First-principles data

With r2SCAN, we obtain for CsCl-type LiAu (Pm-3m) (1 + 1 superlattice) a density ρ of 11.44 g cm⁻³, a ⟨d<sub>NN</sub>⟩ of 2.679 Å, a cell parameter a of 3.093 Å, an avg. distance from Li to its 8 NNs of 2.679 Å and an avg. distance from Au to its 8 NNs of 2.679 Å.
Calculations on amorphous Si<sub>0.76</sub>Mg<sub>0.24</sub>O<sub>1.76</sub> with r2SCAN+rVV10 (remark: a learned potential made the glass) yield a density ρ of 2.38 g cm⁻³.
With r2SCAN, we obtain for Cu<sub>2</sub>NiTe<sub>2</sub> (copper nickel telluride) (P2<sub>1</sub>/m) a density ρ of 7.76 g cm⁻³, an energy relative to competing phases of 45 meV per atom, a cohesive energy of 3.49 eV atom⁻¹ and a DOS at E<sub>F</sub> of 0.55 per eV per atom.
With PBEsol, we obtain for ZnBa<sub>2</sub>TeO<sub>6</sub> (Fm-3m) a density ρ of 7.02 g cm⁻³ and an energy relative to competing phases of -37 meV per atom.
Calculations on amorphous Si<sub>0.72</sub>Mg<sub>0.23</sub>B<sub>0.05</sub>O<sub>x</sub>N<sub>y</sub> (N/(N+O) = 0.43) with r2SCAN+rVV10 (remark: a learned potential made the glass) yield a density ρ of 2.731 g cm⁻³, an E of 132 GPa, an average cation coordination number of 4.12, an average distance between bonded atoms of 1.781 Å and a formation energy of -2.08 eV atom⁻¹.
Calculations on CaMgGe (Pnma) with r2SCAN yield a density ρ of 3.29 g cm⁻³, an energy relative to competing phases of -94 meV per atom and a cohesive energy of 3.22 eV atom⁻¹.
Calculations on amorphous In<sub>0.59</sub>Si<sub>0.27</sub>Ga<sub>0.14</sub>O<sub>1.635</sub> with r2SCAN+rVV10 (remark: a learned potential made the glass) yield a density ρ of 5.463 g cm⁻³, an E of 84.156 GPa, an average cation coordination number of 5.037, an average distance between bonded atoms of 2.010 Å and a formation energy of -2.160 eV atom⁻¹.
Calculations on WPtGa<sub>4</sub> intermetallic (F222) with r2SCAN yield a density ρ of 12.08 g cm⁻³, an energy relative to competing phases of 129 meV per atom and a cohesive energy of 4.39 eV atom⁻¹.